DFT results

Compound  Space group  System  Functional  Lattice thermal conductivity [W/m·K]  kL (no isotope scattering) [W/m·K]  Lattice contribution to the thermal conductivity with 100 nm grains [W/m·K]  Phononic thermal diffusivity [mm²/s]  Volumetric specific heat at constant volume [MJ/(m³ K)]  Heat-capacity-weighted anharmonic linewidth (% of frequency)
trigonal Li3GdP2  #164  at 600 K  r2SCAN meta-GGA  2.1  2.1  1.7  0.86  2.42  6.3
hexagonal Mn4SiO7  #173  at 300 K  r2SCAN+U  4.3  4.3  3.2  1.6  2.73  2.6